First-principles data

crystal  symmetry  functional  result
Pd8AgTe2  C2/m  GGA-PBEsol  unit cell volume (Z = 2) 357.0 Å³; volume per atom 16.23 Å³
YTi2S4I  P4/mmm  GGA-PBE  unit cell volume 205.1 Å³; number of formula units Z 1; volume per atom 25.64 Å³